Compound & Space group & Theory & Result \\
\hline
Zr2Pt2GaBi & I-42d & r2SCAN & ab-plane hole mass 1.1 mₑ; hole effective mass along [001] 1.2 mₑ \\
ordered Ba$_{0.25}$Sr$_{0.75}$Cu$_{3}$O$_{4}$ & #71 & HSE06 & ΔH$_{f}$ -1.24 eV per atom \\
Ni$_{2}$YGe$_{3}$ & #139 & r2SCAN & CIELAB lightness L* 74; CIELAB red-green coordinate a* 3; b* coordinate in CIELAB colour space 0.00; C* 3 \\
Sc5Ni4Zn & P4/mmm & r2SCAN & CIELAB lightness L* 65; CIELAB red-green coordinate a* 3; b* coordinate in CIELAB colour space -4; C* 5 \\